Simulation summary

MACE-MPA-0 (machine-learned potential) predicts that antiperovskite La3InO in Pm-3m has a volume of the unit cell (Z = 1) of 129.9 Å³.
PBE+D3(BJ) predicts that S1 Se1 W1 in P-3m1 has a volume of the unit cell of 111.7 Å³ and a number of atoms in the cell of 6.
r2SCAN+SOC gives Ca1 Ga1 Pd1 Zn1 in R3m a volume of the unit cell (hexagonal axes, Z = 3) of 248.7 Å³.
r2SCAN+rVV10 predicts that Rb3 Sb1 Se4 in Pnma has a volume of the unit cell (32 atoms) of 1141 Å³.